HLE17 gives Co6CuPd [Pmm2] a magnetic moment of 1.30 μB per atom.
r2SCAN predicts that V5Zn [C2/m] has an electrons per atom (filled shells, V 3d) of 4.0, a band centre from the Fermi level (filled shells, V 3d) of -1.49 eV, an electrons per atom (filled shells, Zn 3d) of 9.9 and a band centre from the Fermi level (filled shells, Zn 3d) of -7.29 eV.
a dielectric-dependent hybrid+SOC gives the junction between BaZrO3 and PbHfO3, pseudomorphic on BaZrO3(001) a hole barrier from the first layer into the second of -0.893 eV, a calculated first layer's gap of 5.163 eV and a calculated second layer's gap of 2.972 eV.
r²SCAN+rVV10 predicts that the Hf2S(10-10)/BaMgF4(010) interface has a shortest distance across of 2.04 Å and an interface dipole of 1.10 eV.
r2SCAN predicts that hexagonal K3LaGe2O7 [P6_3/mmc] has a quadrupole coupling size (Ge) of 32.8 MHz and a highest NQR line (Ge) of 5.46 MHz.
r²SCAN+rVV10 gives monoclinic C13H17NO3 [Cc] a mean Bader basin volume (C) of 9.3 Å³, a mean Bader basin volume (H) of 6.1 Å³, a mean Bader basin volume (O) of 17.1 Å³ and a mean Bader basin volume (N) of 12.7 Å³.
r²SCAN+U gives monoclinic Li4PdPuO6 [C2] a formation energy of -2.12 eV per atom.
r2SCAN gives TiFeIrGa [F-43m] (remark: may be too low, without LO-TO splitting) a highest phonon frequency of 341 cm-1.
HSE06 gives cubic HfTe3O8 [Ia-3] a calculated band gap of 5.23 eV.
r2SCAN gives orthorhombic Pd2B [Pnnm] a mean Bader basin volume (Pd) of 15.8 Å³ and a mean Bader basin volume (B) of 6.5 Å³.
r2SCAN gives rhombohedral Ac2IrHg [R-3m] a colour CIELAB (L*) of 80, a colour CIELAB (a*) of -1, a colour CIELAB (b*) of 7 and a colour CIELAB (C*) of 7.
r2SCAN predicts that monoclinic Nd2AuP2O(010) surface [C2/m] (top layer Nd2AuP2O, then Nd2AuP2O) has an outer atoms move out from slab middle (Au) of -0.30 Å, an outer atoms move out from slab middle (P) of 0.20 Å and an outer atoms move out from slab middle (O) of -0.06 Å.